We ran r2SCAN+rVV10 with HSE06 band edges on Cd-site Tb (TbCd) in orthorhombic Cd3TeS2 [No. 43] (site 16b at 0.0 0.24 0, in the growth that favours it most) and found that its formation energy for E_F in the middle of the band gap is 0.74 eV.
When the H interstitial (H_i) in beta-CuSCN [No. 186] (in the growth that favours it most) is calculated with r2SCAN with HSE06 band edges, the formation energy for E_F in the middle of the band gap is 0.97 eV.
We ran r2SCAN+rVV10 with HSE06 band edges on an As vacancy (VAs) in orthorhombic CsAs2Se3 [No. 62] (site 4c at 0.49 0.25 0.78, in the growth that favours it most) and found that its formation energy for E_F in the middle of the band gap is 1.19 eV.
When a La vacancy (VLa) in orthorhombic GaLaSr2O5 [No. 69] (in the growth that favours it most) is calculated with r2SCAN with HSE06 band edges, the formation energy for E_F in the middle of the band gap is -1.23 eV.
When N on the W site (NW) in monoclinic WYN3 [No. 15] (in the growth that favours it most) is calculated with r2SCAN with HSE06 band edges, the formation energy for E_F in the middle of the band gap is 6.56 eV.
When Tm on Cd's site in MgCdSe2 [P3m1] (in the growth that favours it most) is calculated with r2SCAN+rVV10 with HSE06 band edges, the formation energy for E_F in the middle of the band gap is 0.53 eV.
We ran r2SCAN+rVV10 with HSE06 band edges on As on the Si site (AsSi) in cubic SiAs4Se8 [No. 216] (in the growth that favours it most) and found that its formation energy for E_F in the middle of the band gap is 0.03 eV.
When Y-site Tb (TbY) in monoclinic Mo2YSbO9 [No. 15] (site 4e at 0 0.13 0.25, in the growth that favours it most) is calculated with r2SCAN with HSE06 band edges, the formation energy for E_F in the middle of the band gap is 0.04 eV.